Computed values

compound, symmetry, case, method, binding energy Eb of one inserted H atom [eV], volume occupied by a single inserted H atom [Å³], net spin moment change of the simulation cell after inserting one hydrogen atom [Bohr magnetons]
VMoC2, #194, H at an interstitial site (H_i), r2SCAN, -1.49, 3.0, 0.00